First-principles data

crystal	space group	method	result
Mg2Sn5S5Se2	#160	MACE-MPA-0 (machine-learned potential)	cell volume V (hexagonal axes) 1003 Å³; number of formula units Z 3
MgZnSe2	#160	DFT (LDA)	unit cell volume (hexagonal axes) 280.2 Å³; number of formula units Z 3
Ba2O	P4/nmm	r2SCAN+SOC	volume of the conventional unit cell (Z = 2) 250.5 Å³
ordered Sn3PbS0.5Se2.5Te	#6	DFT-PBEsol	conventional cell volume 435.6 Å³; number of atoms in the cell 16; volume per atom 27.22 Å³
Hf5VPd4	#65	MACE-MPA-0 (machine-learned potential)	cell volume V (20 atoms) 366.7 Å³
tantalum diarsenide	#180	DFT-PBE	unit-cell volume (9 atoms) 153.2 Å³
TiSn	#194	vdW-DF-C09	cell volume V 87.55 Å³; number of formula units Z 2
YZnPb	#194	DFT (r2SCAN)	unit-cell volume (Z = 4) 289.2 Å³; volume per atom 24.10 Å³